Computed values

According to r2SCAN, Pa$_2$CN$_2$ in P$\bar{3}$m1 has a density ρ of 11.25 g/cm³, an energy above the lowest-energy combination of other phases of 9 meV atom⁻¹ and a cohesive energy (E$_{coh}$) of 7.44 eV per atom.